Calculated properties

[r²SCAN+U] hexagonal perovskite Ba3NiIr2O9: field gradient's asymmetry (Ni) = 0.00
[r²SCAN+rVV10] Mn2PdTe4 (manganese palladium telluride) (space group Fd-3m, no. 227): field gradient's asymmetry (Te) = 0.00
[r2SCAN meta-GGA] W-Pt-Au compound WPt2Au (space group P4/mmm, no. 123): field gradient's asymmetry (W) = 0.00
[r2SCAN meta-GGA] ordered Ba1.5Ca0.5Zn (space group P4mm, no. 99): field gradient's asymmetry (Ca) = 0.00
[r2SCAN meta-GGA] Y4CO2N (space group I4/mmm, no. 139): field gradient's asymmetry (N) = 0.00, quadrupole coupling size (N) = 0.360 MHz, highest NQR line (N) = 0.270 MHz
[r2SCAN meta-GGA] Pt12Ga3Si (platinum gallium silicide) (space group P4/mmm, no. 123): field gradient's asymmetry (Si) = 0.00
[r2SCAN meta-GGA] Nb-V-Pt compound NbVPt2 (space group P4/mmm, no. 123): field gradient's asymmetry (Nb) = 0.00, field gradient Vzz (V) = 3.20 ×10²¹ V/m², field gradient's asymmetry (V) = 0.00
[r2SCAN meta-GGA] Li4Be3(AsO4)3Cl (space group P-43n): field gradient's asymmetry (As) = 0.00, quadrupole coupling size (As) = 4.49 MHz, highest NQR line (As) = 2.25 MHz, field gradient Vzz (O) = 12.9 ×10²¹ V/m², field gradient's asymmetry (O) = 0.30, quadrupole coupling size (O) = 7.96 MHz
[r²SCAN+rVV10] SnSb6Te10 (space group R-3m): field gradient's asymmetry (Sn) = 0.00
[r2SCAN meta-GGA] Fe-Pt-Cu compound FePt2Cu (space group R-3m, no. 166): field gradient's asymmetry (Fe) = 0.00, field gradient Vzz (Cu) = -2.24 ×10²¹ V/m², field gradient's asymmetry (Cu) = 0.00, quadrupole coupling size (Cu) = 11.9 MHz, highest NQR line (Cu) = 5.95 MHz
[r2SCAN meta-GGA] MgIrZnSi (space group P-3m1): field gradient's asymmetry (Si) = 0.00
[r2SCAN meta-GGA] thiospinel Ni2CoS4 (space group Fd-3m, no. 227): field gradient's asymmetry (S) = 0.00, quadrupole coupling size (S) = 0.926 MHz, highest NQR line (S) = 0.463 MHz